Calculated properties

We ran r²SCAN+rVV10 with HSE06 band edges on a MAX-phase Zr2InN(0001)/orthorhombic Bi2SiO5(100) Schottky contact (remark: this method failed a lab check: a barrier's change between two metals on one substrate) and found that its φBp is 2.41 eV.
We ran r²SCAN with HSE06 band edges on the interface between crystalline PdRu and a-ZrO2 (remark: a learned potential made the glass; doubtful) and found that its φBp is 3.256 eV.
We ran r²SCAN with HSE06 band edges on the interface between largely disordered Ru3Sr and a-Al2O3, with 7 O/nm² at the interface (remark: a learned potential made the glass; doubtful) and found that its φBp is 4.584 eV.
We ran r²SCAN with HSE06 band edges on the interface between Y3Tl and a-HfSiO4 (remark: a learned potential made the glass; doubtful) and found that its φBp is 5.07 eV.
When crystalline Nb3W on amorphous Al2O3 with 4.5 O/nm² between them is calculated with r²SCAN with HSE06 band edges (remark: a learned potential made the glass; doubtful), the φBp is 4.347 eV.
We ran r²SCAN with HSE06 band edges on the interface between Be and a-ZrO2 (remark: a learned potential made the glass; doubtful) and found that its φBp is 4.20 eV.